Simulation summary

Calculations on BaCaMgTe₃ (Pnma) with evGW0 from r2SCAN yield a minimum vertical QP gap in eigenvalue-only self-consistent GW with fixed W (evGW0) of 3.22 eV. Calculations on KAg23S8F8 (P1) with evGW0 from r2SCAN yield a minimum vertical QP gap in eigenvalue-only self-consistent GW with fixed W (evGW0) of 1.45 eV.